Simulation summary

Q: What does r2SCAN give for MoCrIr2 [I4/mmm]?
A: The V/N is 14.2 Å^3/atom.

Q: What does r2SCAN give for strontium technetium germanide (SrTc₂Ge₂) [Imma, No. 74]?
A: The V/N is 19.8 Å^3/atom.